When ScPd2Sb (Pmmn) is calculated with r²SCAN, the unit cell volume is 141.5 Å³ and the number of formula units Z is 2.
We ran GGA-PBE on hcp copper and found that its volume of the unit cell (2 atoms) is 24.01 Å³.
When CuC₂N₃ (copper(I) dicyanamide) (Cmcm, orthorhombic) is calculated with optB88-vdW, the conventional cell volume is 306.5 Å³ and the number of atoms in the cell is 24.
When ZnSiN2 (P-6m2) is calculated with DFT-LDA, the unit cell volume is 44.79 Å³ and the number of atoms in the cell is 4.
When BiInSe₂S (R3m, rhombohedral) is calculated with r²SCAN+rVV10, the volume of the unit cell (hexagonal axes) is 394.6 Å³ and the number of formula units Z is 3.
When moschelite (mercurous iodide) is calculated with r²SCAN+rVV10, the cell volume is 281.1 Å³ and the number of atoms in the cell is 8.
When (H₃O)Ru₃O₆(SO₄)₂ (R3m, rhombohedral) is calculated with r²SCAN+rVV10, the volume of the unit cell (hexagonal axes, Z = 3) is 756.2 Å³ and the volume per atom is 10.96 Å³.
We ran DFT-LDA on ZnSnO₂ (P4mm, tetragonal) and found that its conventional cell volume (4 atoms) is 61.49 Å³.
We ran PET-OMAD-S (machine-learned potential) on FeCoAl₂ (Fm3̄m, cubic) and found that its unit cell volume is 180.9 Å³, its number of atoms in the cell is 16 and its volume per atom is 11.31 Å³.
When SrCdAgSn2 (I-4m2) is calculated with GGA-PBEsol, the cell volume V (10 atoms) is 258.8 Å³.
We ran GFN1-xTB (tight binding) on SnSi3 (Pmmn) and found that its volume of the unit cell is 193.3 Å³, its number of formula units Z is 2 and its volume per atom is 24.16 Å³.
We ran r²SCAN on Au₂AgIn (Pmmn, orthorhombic) and found that its conventional cell volume is 147.1 Å³ and its number of formula units Z is 2.